Within r²SCAN+rVV10 with HSE06 band edges, Pt2Si(100) (I4/mmm) deposited on SnF4(001) (I4/mmm) (remark: this method failed a lab check: a barrier's change between two metals on one substrate) is found to have a barrier height Φ_Bn of 0.05 eV and a barrier height Φ_Bp of 5.50 eV.

Within r²SCAN, a (110) slab of half-Heusler YPdSb (YPdSb-terminated, with YPdSb beneath, from the bulk band edges) is found to have a surface EA of 3.34 eV.

Within r²SCAN, Al20B15Fe65 metallic glass (remark: a learned potential made the glass) is found to have a harmonic phonon specific heat at 500 K of 0.545 J/(g K) and a harmonic phonon specific heat at 600 K of 0.554 J/(g K).

CsNpV2O8 in C2/m, no. 12 was studied in r²SCAN, where its N_v at 300 K equals 2.4e+20 per cm³, its E(VB) − E(VB−1) in the spin channel of the valence-band maximum equals 0.47 eV and its ΔE to VB top of opposite spin equals 1.66 eV.

LaTeO in Cmce, no. 64 was studied in GGA-PBEsol, where its DOS within ~0.4 eV of E_F equals 0.220 states/eV per atom.

Within r²SCAN and r²SCAN+rVV10, SbP5 in Cm, no. 8 is found to have an electronic part of the relative permittivity (ε_el) of 12.1, an ionic permittivity of 0.55, an optical refractive index of 3.47, a Δn of 0.501, a below-bandgap Fresnel reflectance of 0.306 and an α_e of 26.2 Å³ per formula unit.

Conduction electrons in CaNb2O4 in Pbcm, no. 57 was studied in HSE06 + spin-orbit coupling, where its 900 K Seebeck coefficient when doped to 1e+18 carriers per cubic centimeter equals -757 uV/K, its 900 K Seebeck coefficient when doped to 1e+19 carriers per cubic centimeter equals -559 uV/K, its 900 K Seebeck coefficient when doped to 1e+20 carriers per cubic centimeter equals -362 uV/K and its 900 K Seebeck coefficient when doped to 1e+21 carriers per cubic centimeter equals -172 uV/K.

Within r²SCAN + spin-orbit coupling, holes in Sc2Rh5GaB2 in P4/mbm, no. 127 (remark: The undoped crystal's own electrons and holes change the coefficient by 10 μV/K or more up to 10²¹ per cm³ at 300 K, up to 10²¹ at 600 K and up to 10²¹ at 900 K, and the second set's often at heavier doping and lower temperature too. Those values hang on the overlap, and on giving electrons and holes the same relaxation time. r2SCAN can close a real gap. HSE06 gives these bands no gap) is found to have a 600 K Seebeck coefficient when doped to 1e+18 carriers per cubic centimeter of 36 uV/K, a 600 K Seebeck coefficient when doped to 1e+19 carriers per cubic centimeter of 36 uV/K, a 600 K Seebeck coefficient when doped to 1e+20 carriers per cubic centimeter of 35 uV/K and a 600 K Seebeck coefficient when doped to 1e+21 carriers per cubic centimeter of 29 uV/K.

Within r²SCAN+U, LiSrLa7Co2O16 in P1, no. 1 is found to have a number of 2p electrons per oxygen atom in filled states of 4.8 and a centroid of the occupied O 2p PDOS (E_VBM = 0) of -1.97 eV.

Within r²SCAN+rVV10, Cs2CeY2S6 in C2/m, no. 12 is found to have an average Cs Bader charge of 0.82 e, an average Ce Bader charge of 1.98 e, an average Y Bader charge of 2.03 e and an average S Bader charge of -1.28 e.

Within HSE, the (221) surface of cubic CsGeBr3 in Pm-3m (ending in CsBr over GeBr2, from the bulk band edges) is found to have a surface ionization energy of 4.02 eV.

Sc5Ir2Ga5 in Immm, no. 71 was studied in r²SCAN, where its N_3d(E_F) of Sc in states/(eV·Sc atom) equals 0.81, its N_5d(E_F) of Ir in states/(eV·Ir atom) equals 0.49, its N_4s(E_F) of Ga in states/(eV·Ga atom) equals 0.025 and its N_4p(E_F) of Ga in states/(eV·Ga atom) equals 0.34.